First-principles data

Within derived from G₀W₀@r²SCAN, In₃PO₄ (P1) is found to have a computed Eg (G0W0) of 1.25 eV.